DFT results

Formula & Symmetry & Theory & Elastic Debye temperature [K] \\
\hline
InGa$_{2}$Al$_{3}$As$_{4}$Bi$_{2}$ & Cm & GGA-PBEsol & 255.0 \\